Simulation summary

When a marcasite-type NiSb₂ (010)/cubic Pr₂O₃ (110) junction is calculated with r²SCAN+rVV10 (remark: this method failed a lab check: work of separation), the ideal work of separation is 0.66 J/m2.